Q: What does r²SCAN give for EuLu2F8 (C2/m)?
A: The calculated band gap is 1.58 eV.